Formula  Symmetry  Method  Result
dibarium ferrite (Ba2Fe2O5)  Imma  r2SCAN+U  S_vib at 50 K 18.0 J/(mol K); S_vib at 100 K 63.9 J/(mol K); S_vib at 200 K 154.8 J/(mol K); S_vib at 298 K 224.1 J/(mol K); S_vib at 600 K 366.3 J/(mol K); S_vib at 1000 K 477.9 J/(mol K)
ordered Hf₀.₂₅Zr₀.₇₅H₂  I4/mmm  DFT (PBEsol)  direction-averaged CLTE at room temperature 5.472 ppm/°C; average Grüneisen parameter at room temperature 1.266; constant-pressure heat capacity at room temperature 29.580 J/(mol K); 298.15 K entropy 35.34 J/(mol K)
Ag₂Cu₂F₅  Cm  DFT (r2SCAN)  distance to the convex hull 129 meV atom⁻¹; cohesive energy per atom 3.37 eV/atom; DOS at EF 0.32 per eV per atom; Sommerfeld constant without mass enhancement 6.84 mJ/(mol K²); calculated density 6.17 g/cm^3
NbPd5Zn  P4/mmm  DFT (r2SCAN)  distance to the convex hull 51 meV atom⁻¹; cohesive energy per atom 4.48 eV/atom; DOS at EF 0.19 per eV per atom; Sommerfeld constant without mass enhancement 3.15 mJ/(mol K²); calculated density 10.47 g/cm^3
TaNi₂Se₆  C2/m  r2SCAN+rVV10  distance to the convex hull 79 meV atom⁻¹; cohesive energy per atom 4.30 eV/atom; DOS at EF 0.35 per eV per atom; Sommerfeld constant without mass enhancement 7.38 mJ/(mol K²); calculated density 6.95 g/cm^3; formation energy E_f calculated with spin–orbit coupling (SOC) -0.482 eV/atom
Pd2O3  C2/m  DFT (r2SCAN)  distance to the convex hull 6 meV atom⁻¹; cohesive energy per atom 3.85 eV/atom; DOS at EF 0.15 per eV per atom; Sommerfeld constant without mass enhancement 1.75 mJ/(mol K²); calculated density 7.64 g/cm^3
ordered Hf₀.₅Zr₀.₅B  P4/mmm  DFT (PBEsol)  softest optical mode frequency at q = 0 (negative if unstable) 141.2 cm^-1; direction-averaged CLTE at room temperature 5.754 ppm/°C; CTE perpendicular to c at room temperature 5.815 ppm/°C; linear thermal expansivity along c at room temperature 5.632 ppm/°C; average Grüneisen parameter at room temperature 1.265; constant-pressure heat capacity at room temperature 41.10 J/(mol K)
RbFe₂S₃  Cmcm  DFT (r2SCAN)  S_vib at 50 K 31.8 J/(mol K); S_vib at 100 K 77.4 J/(mol K); S_vib at 200 K 150.0 J/(mol K); S_vib at 298 K 202.2 J/(mol K); S_vib at 600 K 301.2 J/(mol K); S_vib at 1000 K 376.2 J/(mol K)
Ca₂ZnBiN  P4/mmm  DFT (r2SCAN)  distance to the convex hull 59 meV atom⁻¹; cohesive energy per atom 3.33 eV/atom; DOS at EF 0.11 per eV per atom; Sommerfeld constant without mass enhancement 1.25 mJ/(mol K²); calculated density 5.94 g/cm^3; formation energy E_f calculated with spin–orbit coupling (SOC) -0.789 eV/atom
Dy2HfS5  Pnma  r2SCAN, harmonic  high-to-low edge ratio of the lowest-lying vibrational band gap at the r2SCAN level (1 if no gap opens) 1; DFT-r2SCAN zero point energy 37.1 meV atom⁻¹; r2SCAN vibrational entropy at 298 K 243.2 J/(mol K)
SrRu₂Si₂  I4/mmm  PBEsol+DMFT  Sommerfeld constant 5.090 mJ/(mol K²)
Ru₂Ir₂CuAl₃  R3̄m  PBEsol+DMFT  Sommerfeld constant 16.864 mJ/(mol K²)